| Crystal | Symmetry | Functional | Result |
|---|---|---|---|
| Ca5 Ge4 Te9 | #164 | r2SCANh | cell volume (18 atoms) 542.2 Å³ |
| Bi1 Nb4 Rh4 Sb3 | #215 | hybrid DFT (HSE06) | cell volume (12 atoms) 237.6 Å³ |